First-principles data

The (100) surface of cadmium tetraphosphide (P21/c, monoclinic) was studied in DFT (r2SCAN), where its surface energy equals 0.46 J/m².
Within r2SCAN+rVV10, the (22-1) surface of YMoN3 (C2/c) is found to have a surface energy of 1.50 J/m².
The (311) surface of CaPd4Si2 (P42/mnm, tetragonal) was studied in DFT (r2SCAN), where its surface energy equals 1.38 J/m².
The (110) surface of ZrIrCuAl (F-43m, cubic) (8.9 Å film) was studied in WC (remark: doubtful: it includes the strain energy of another functional's geometry), where its surface energy equals 1.75 J/m².
The (110) surface of In11Se16 (P-4m2, tetragonal) was studied in DFT (r2SCAN), where its surface energy equals 0.26 J/m².
Within DFT (r2SCAN), the (11-20) surface of gadolinium indate (P63cm, hexagonal) (top layer O, then 2 O, 3 In, 2 O, O and Gd6O6) is found to have a surface energy of 0.99 J/m².
The (331) surface of Ti2VPd (Fm-3m, cubic) was studied in DFT (r2SCAN), where its surface energy equals 2.12 J/m².
The (001) surface of cerium monoxide (Fm-3m, cubic) (7.4 Å film) was studied in DFT (PBEsol), where its surface energy equals 1.28 J/m².